LaCoIr (C2/m, monoclinic) by r2SCAN meta-GGA → abs(m_spin) on Co (SOC) 1.74 μB
MnCr2O4 (Fd-3m) by r2SCAN+U → electron density-of-states effective mass 2.1 m₀, conduction band effective density of states Nc at 300 K 7.4e+19 cm⁻³, splitting between the lowest CB and the next like-spin CB 0.00 eV, energy separation to the opposite-spin conduction band minimum 0.12 eV, hole mass 1.7 m₀, density-of-states mass md* for holes 2.8 m₀
Sr₂Pd₃Sn₄Bi (P4̄m2, tetragonal) by r2SCAN meta-GGA → bare plasma frequency ωpl 3.76 eV, rms Fermi velocity ⟨v_F²⟩^(1/2) 6.03 ×10⁵ m/s, electrical resistivity times electron MFP 23.0 ×10⁻¹⁶ Ω m², minimum plasma energy ħω_p 2.49 eV, largest principal value of ωp 4.25 eV, ρλ along the most favorable axis 18.4 ×10⁻¹⁶ Ω m²
Ti₃SBr₆Cl (P3m1, trigonal) by r2SCAN+U+rVV10 shifted to the HSE06 gap → n⊥c (λ = 589 nm) 2.42, nc(589 nm) 2.18
NaAg₅F₆ (C2/m, monoclinic) by r2SCAN meta-GGA → energy above the convex hull 14 meV atom⁻¹, cohesive energy per atom 3.17 eV atom⁻¹, density 6.63 g/cm^3
Bi2O2(SeO4) (Ccce), holes by r2SCAN+SOC → maximum power factor per unit relaxation time (PF/τ) at 300 K 15 ×10¹⁰ W/(m K² s), maximum power factor per unit relaxation time (PF/τ) at 600 K 25 ×10¹⁰ W/(m K² s), maximum power factor per unit relaxation time (PF/τ) at 900 K 29 ×10¹⁰ W/(m K² s)
NaLi2VBr6 (R3) by r2SCAN+U+rVV10 shifted to the HSE06 gap → n⊥c (λ = 589 nm) 1.99, nc(589 nm) 2.01
Ti₂Nb₆Sn (C2/m, monoclinic) by r2SCAN meta-GGA (remark: metallic, and in good metals electrons carry most of the heat) → B/G 3.22, longitudinal speed of sound 5.24 km/s, S-wave velocity VS 2.46 km/s, mean sound velocity vm 2.76 km/s, θD 313 K, minimal lattice thermal conductivity (k_min) 0.82 W/(m·K)